Calculated properties

When Mg<sub>3</sub>WO<sub>2</sub>(OH)<sub>2</sub>S<sub>2</sub> (space group P3m1) is calculated with r2SCAN+rVV10, the total spin moment is 0.00 μB per formula unit.
We ran r2SCAN on Ta<sub>6</sub>Zn<sub>7</sub> (space group R-3m) and found that its total spin moment is 0.00 μB per formula unit.
We ran r2SCAN on Bi<sub>3</sub>InTa<sub>4</sub>O<sub>16</sub> (space group P1) and found that its total spin moment is 0.00 μB per formula unit.
When CsRuP (space group P4/nmm) is calculated with PBE, the total spin moment is 0.00 μB per formula unit.
We ran HSEsol on CeCoIn<sub>5</sub> (space group P4/mmm) (remark: in its own antiferromagnetic order) and found that its total spin moment is 0.00 μB per formula unit.
We ran r2SCAN on AcPtGa (space group P-62m) and found that its total spin moment is 0.00 μB per formula unit.
We ran r2SCAN0 on Rb<sub>2</sub>LiAlF<sub>6</sub> (space group R-3m) and found that its total spin moment is 0.00 μB per formula unit.
We ran r2SCAN+U on Co<sub>3</sub>W(PO<sub>4</sub>)<sub>6</sub> (space group P1) and found that its total spin moment is 7.00 μB per formula unit.